DFT results

DFT-r2SCAN run on cubic AlCo2Sc (Fm-3m) finished: average QTAIM atomic volume of Sc = 9.4 Å3, average QTAIM atomic volume of Co = 17.6 Å3, average QTAIM atomic volume of Al = 8.0 Å3
r2SCAN+rVV10 run on rhombohedral SnGe3Te4 (R3m) finished: average QTAIM atomic volume of Sn = 24.1 Å3, average QTAIM atomic volume of Ge = 22.1 Å3, average QTAIM atomic volume of Te = 35.0 Å3
DFT-r2SCAN run on orthorhombic MgTa2O6 (magnesium tantalate) (Pbcn) finished: average QTAIM atomic volume of Mg = 4.7 Å3, average QTAIM atomic volume of Ta = 9.3 Å3, average QTAIM atomic volume of O = 13.1 Å3
r2SCAN+rVV10 run on Ba2VSe5 (Cm) finished: average QTAIM atomic volume of Ba = 27.9 Å3, average QTAIM atomic volume of V = 10.3 Å3, average QTAIM atomic volume of Se = 33.7 Å3
r2SCAN+rVV10 run on triclinic SbBO3 (P-1) finished: average QTAIM atomic volume of Sb = 18.8 Å3, average QTAIM atomic volume of B = 1.5 Å3, average QTAIM atomic volume of O = 14.9 Å3
DFT-r2SCAN run on orthorhombic PtMo5Nb6 (Immm) finished: average QTAIM atomic volume of Nb = 14.6 Å3, average QTAIM atomic volume of Mo = 18.0 Å3, average QTAIM atomic volume of Pt = 22.1 Å3
DFT-r2SCAN run on cubic AmGdBa2O6 (Fm-3m) finished: average QTAIM atomic volume of Ba = 24.7 Å3, average QTAIM atomic volume of Gd = 13.7 Å3, average QTAIM atomic volume of Am = 13.9 Å3, average QTAIM atomic volume of O = 14.9 Å3
DFT-r2SCAN run on tetragonal BiNi2Ho5 (I4/mcm) finished: average QTAIM atomic volume of Ho = 20.3 Å3, average QTAIM atomic volume of Ni = 25.5 Å3, average QTAIM atomic volume of Bi = 40.7 Å3
DFT-r2SCAN run on monoclinic BaTiO3 (barium titanate) (C2/c) finished: average QTAIM atomic volume of Ba = 24.2 Å3, average QTAIM atomic volume of Ti = 7.8 Å3, average QTAIM atomic volume of O = 15.6 Å3
DFT-r2SCAN run on rhombohedral Al7Cu2YCa2 (R-3m) finished: average QTAIM atomic volume of Ca = 14.2 Å3, average QTAIM atomic volume of Y = 16.9 Å3, average QTAIM atomic volume of Cu = 22.5 Å3, average QTAIM atomic volume of Al = 19.2 Å3
DFT-r2SCAN run on monoclinic Pd5Ge2 (C2/c) finished: average QTAIM atomic volume of Pd = 16.4 Å3, average QTAIM atomic volume of Ge = 12.7 Å3
DFT-r2SCAN run on cubic Rh2ScY (Fm-3m) finished: average QTAIM atomic volume of Y = 13.7 Å3, average QTAIM atomic volume of Sc = 10.8 Å3, average QTAIM atomic volume of Rh = 24.2 Å3
DFT-r2SCAN run on tetragonal SnYBa (P4/nmm) finished: average QTAIM atomic volume of Ba = 34.3 Å3, average QTAIM atomic volume of Y = 22.0 Å3, average QTAIM atomic volume of Sn = 57.0 Å3
r2SCAN+U run on monoclinic AlCoLi4O6 (C2) finished: average QTAIM atomic volume of Li = 2.8 Å3, average QTAIM atomic volume of Co = 6.3 Å3, average QTAIM atomic volume of Al = 3.1 Å3, average QTAIM atomic volume of O = 12.7 Å3
r2SCAN+U run on monoclinic RhCoF6 (C2) finished: average QTAIM atomic volume of Co = 8.8 Å3, average QTAIM atomic volume of Rh = 10.5 Å3, average QTAIM atomic volume of F = 12.5 Å3
DFT-r2SCAN run on orthorhombic Fe5TbP3 (Pnma) finished: average QTAIM atomic volume of Tb = 14.9 Å3, average QTAIM atomic volume of Fe = 11.0 Å3, average QTAIM atomic volume of P = 16.7 Å3